Simulation summary

crystalline Zr3Nb on a-HfO2, interfacial oxygen 7 nm⁻²
functional: r²SCAN with HSE06 band edges
remark: a learned potential made the glass; doubtful
Schottky barrier to the valence band: 4.328 eV

glassy germanium-tellurium-selenium (7 at.% Ge, 24 at.% Te and 69 at.% Se)
functional: r²SCAN+rVV10
remark: a learned potential made the glass
mass density ρm: 4.654 g/cm³
Young's modulus of elasticity: 14.317 GPa
average coordination number: 2.193
mean bond distance: 2.477 Å
ΔE_form: 0.035 eV per atom